## SiO2 (space group P6222)
MACE-MPA-0+D3(BJ) (machine-learned potential) results
cell volume V (9 atoms): 124.3 Å³

## MgGa₂Ge₂ (magnesium gallium germanide) (space group No. 164)
DFT (r2SCAN) results
cell volume V: 100.2 Å³
number of atoms in the cell: 5

## Sc₂ZrTlP₂Se₂ (space group No. 166)
DFT (r2SCAN) results
cell volume V (hexagonal axes): 527.0 Å³
number of formula units Z: 3

## Cu8SnGe (space group P422)
DFT (PBEsol) results
cell volume V: 139.7 Å³
number of atoms in the cell: 10

## CsCl-type IrGa (space group Pm-3m)
vdW-DF-cx results
cell volume V (2 atoms): 28.26 Å³

## Ge₂SeS (space group No. 6)
rVV10 results
cell volume V (4 atoms): 93.64 Å³

## BaSr₂Lu₄O₉ (barium strontium lutetium oxide) (space group No. 155)
SevenNet-l3i5 (machine-learned potential) results
cell volume V (hexagonal axes): 757.1 Å³
number of formula units Z: 3
volume per atom: 15.77 Å³

## HfCrC (hafnium chromium carbide) (space group No. 62)
DFT (PBEsol) results
cell volume V (Z = 4): 154.2 Å³

## PtGe₄ (platinum germanide) (space group No. 68)
DFT (r2SCAN) results
cell volume V (Z = 4): 355.6 Å³
volume per atom: 17.78 Å³

## In₂Ga₅N₆Sb (space group No. 160)
PET-OMAD-S (machine-learned potential) results
cell volume V (hexagonal axes, Z = 3): 610.3 Å³

## Ca₂AgN (calcium silver nitride) (space group No. 63)
DFT (PBEsol) results
cell volume V (Z = 4): 313.8 Å³

## AlSiP₃ (space group No. 62)
DFT (r2SCAN) results
cell volume V: 355.8 Å³
number of formula units Z: 4

## Na₃CrO₃ (sodium chromium oxide) (space group No. 198)
PBE+U results
cell volume V (Z = 4): 486.9 Å³
volume per atom: 17.39 Å³

## NiIr₂Zn₂Ge₂ (nickel iridium zinc germanide) (space group No. 123)
DFT (r2SCAN) results
cell volume V (Z = 1): 99.47 Å³

## strontiofluorite (SrF₂)
DFT (r2SCAN) results
cell volume V (Z = 4): 193.8 Å³
volume per atom: 16.15 Å³

## CsSrCrF₆ (cesium strontium chromium fluoride) (space group No. 74)
r2SCAN+U results
cell volume V (36 atoms): 628.6 Å³